* Cu4TlSe3 [P4/mmm, tetragonal]: r2SCAN meta-GGA lightness in the CIE L*a*b* color space 62, CIE 1976 a* coordinate 6, CIELAB b* (+ yellow, − blue) -4, C*_ab 7
* ordered Mg0.25Cd0.5Hg0.25Te [Amm2, orthorhombic], neutral tellurium vacancy (V_{Te}) (next to 2 Cd and 2 Mg), 32-site supercell, all Δμ = 0 relative to the elemental phases: DFT (PBEsol) E_form 2.76 eV
* RbPuF5 [C2/c]: r2SCAN meta-GGA calculated energy band gap 1.31 eV
* HoZnAsO [P4/nmm]: r2SCAN shifted to the HSE06 gap (remark: 4f levels left out) calculated absorption onset relative to the band gap 0.66 eV, direct absorption edge (α = 10 μm⁻¹) 2.92 eV, coefficient of direct absorption for 589 nm light 0.072 per μm, photovoltaic efficiency limit of a 0.5 μm film from direct optical transitions 10.1 %